Simulation summary

Formula	Space group	Method	Result
Bi₄InS₇	Cm	r2SCAN+rVV10	Vzz at the In nucleus -5.17 ×10²¹ V/m²; ηQ(In) 0.63; modulus of the indium nuclear quadrupole coupling e²Qq/h 96.6 MHz; highest-frequency In NQR line 15.6 MHz
Al₅CaIr₂	Immm	r2SCAN	Vzz at the Ca nucleus 3.89 ×10²¹ V/m²; ηQ(Ca) 0.30; modulus of the calcium nuclear quadrupole coupling e²Qq/h 3.84 MHz; highest-frequency Ca NQR line 0.816 MHz
MnRu₂Ta	P4/mmm	r2SCAN	Vzz at the Ta nucleus 3.47 ×10²¹ V/m²; ηQ(Ta) 0.01; modulus of the tantalum nuclear quadrupole coupling e²Qq/h 266 MHz; highest-frequency Ta NQR line 57.1 MHz; Vzz at the Mn nucleus 1.18 ×10²¹ V/m²; ηQ(Mn) 0.09
Y8As3PSe3	R-3m	r2SCAN+rVV10	Vzz at the As nucleus -1.83 ×10²¹ V/m²; ηQ(As) 0.88; modulus of the arsenic nuclear quadrupole coupling e²Qq/h 13.7 MHz; highest-frequency As NQR line 7.71 MHz; Vzz at the P nucleus -0.38 ×10²¹ V/m²; ηQ(P) 0.00